With r²SCAN+rVV10, we obtain for CaSi2B2O8 [P-1] a magnetic moment of 0.00 μB per formula unit.

With DFT-r2SCAN, we obtain for rock-salt manganese(II) telluride [Fm-3m] a magnetic moment of 0.00 μB/formula unit.

Calculations on SrCu10O6 [P21/c] with r²SCAN+U yield a net moment of 0.00 μB/formula unit.

Calculations on Ge5As4P25 [P-1] with r²SCAN+rVV10 yield a net magnetic moment of 0.00 μB/formula unit.

With r²SCANh, we obtain for Cu23HgAs7PoS32 [Cm] a total spin moment of 0.00 μB per formula unit.

Calculations on TiCo2Al2 [I4/mmm] with DFT-PBEsol (remark: another spin order may be lower) yield a magnetic moment of 2.57 μB/formula unit.

With DFT-r2SCAN, we obtain for Ca2Ir2Ga [Immm] a total magnetic moment of 0.00 μB per formula unit.

Calculations on HfTa2C3 [P-3m1] with DFT-r2SCAN yield a total magnetic moment of 0.00 μB/formula unit.

Calculations on CePt2Zn [P63/mmc] with DFT-r2SCAN yield a net magnetic moment of 0.00 μB per formula unit.

With HSE06+D3, we obtain for CdAlCl4 [P-1] a net moment per formula unit of 0.00 μB.

With DFT-r2SCAN, we obtain for Ni7Cu2 [P-3m1] (remark: the magnetic order is undecided) a net magnetic moment of 4.85 μB per formula unit.

With r²SCAN+rVV10, we obtain for BeAlAsTe [R3m] a total spin moment of 0.00 μB/formula unit.

Calculations on Fe2BP3O12 [P63/m] with PBE0 (remark: in its own antiferromagnetic order) yield a magnetic moment of 0.00 μB per formula unit.

With DFT-r2SCAN, we obtain for AmI3 (americium(III) iodide) [P63/m] (remark: another spin order may be lower) a net moment per formula unit of 6.0 μB.

Calculations on Sr8CuCoFe6O24 [Pm-3m] with DFT-r2SCAN yield a net moment per formula unit of 23.83 μB.

Calculations on Na2NdHSiO4 [I4/mcm] with DFT-r2SCAN (remark: 4f moments left out) yield a magnetic moment of 0.00 μB/formula unit.

Calculations on Hf4Ni15Ga [P4/mmm] with DFT-r2SCAN yield a total spin moment per formula unit of 0.25 μB.

Calculations on Tl16Hg7OsTe16 [P1] with r²SCAN+rVV10 yield a total magnetic moment of 0.00 μB/formula unit.

With HSE06+D3, we obtain for NH4GaF4 (ammonium tetrafluorogallate) [I4/mcm] a total spin moment of 0.00 μB per formula unit.

With DFT-r2SCAN, we obtain for Nb2Cu3Al [P63/mmc] a net magnetic moment per f.u. of 1.71 Bohr magnetons.

Calculations on Sr2CaTeO6 [I4/m] with DFT-r2SCAN yield a net moment per formula unit of 0.00 μB.

With DFT-HSE06, we obtain for Li2SiF6 (lithium fluorosilicate) [R3] a net magnetic moment of 0.00 μB per formula unit.

Calculations on AgZnBSe3 [Pna21] with r²SCAN+rVV10 yield a magnetic moment of 0.00 μB/formula unit.

Calculations on NaHg2O2Br [P6222] with DFT-r2SCAN yield a magnetic moment of 0.00 μB per formula unit.

With r²SCAN+rVV10, we obtain for Mn3In2Ga2Al2Te12 [Pmm2] a total spin moment of 0.00 μB/formula unit.

With DFT-HSE06, we obtain for Cs4ZnSnBi2Te2 [P-4m2] a magnetic moment per formula unit of 0.00 μB.

Calculations on rock-salt PaAs with DFT-r2SCAN yield a net moment of 0.00 μB/formula unit.

With mBJ, we obtain for Sr2LaRuO6 [P-1] (remark: not the ground state) a magnetic moment of 3.0 μB per formula unit.

With vdW-DF3-opt2, we obtain for ZrH [P4/nmm] a magnetic moment per formula unit of 0.00 μB.

Calculations on Ca3SnO4 [Amm2] with DFT-r2SCAN yield a magnetic moment of 0.00 μB/formula unit.

With DFT-HSE06, we obtain for CuIn2AsTe2 [I-4m2] a net magnetic moment of 0.00 μB per formula unit.

With DFT-PBE, we obtain for LiIrSi [I4mm] a net magnetic moment per f.u. of 0.00 Bohr magnetons.